{"compound": "Y2BiIrO8", "space_group": "Cmmm", "system": "at a temperature of 600 K", "method": "r²SCAN", "cubic anharmonic force as a percentage of the harmonic force at classical thermal displacements": 21, "percent of heat-carrying phonon scattering due to four-phonon processes": 11, "tunnelling contribution as a percentage of thermal conductivity": 6}
{"compound": "delta′-SrSiO3", "space_group": "P21/c", "system": "at 300 K", "method": "r²SCAN", "cubic anharmonic force as a percentage of the harmonic force at classical thermal displacements": 14, "percent of heat-carrying phonon scattering due to four-phonon processes": 12, "tunnelling contribution as a percentage of thermal conductivity": 18}
{"compound": "NiMnCr2O6", "space_group": "R3", "system": "at a temperature of 300 K", "method": "r2SCAN+U", "cubic anharmonic force as a percentage of the harmonic force at classical thermal displacements": 13, "percent of heat-carrying phonon scattering due to four-phonon processes": 2, "tunnelling contribution as a percentage of thermal conductivity": 1}
{"compound": "Gd2Hf2O7", "space_group": "C2/m", "system": "at a temperature of 300 K", "method": "r²SCAN", "cubic anharmonic force as a percentage of the harmonic force at classical thermal displacements": 15, "percent of heat-carrying phonon scattering due to four-phonon processes": 10, "tunnelling contribution as a percentage of thermal conductivity": 5}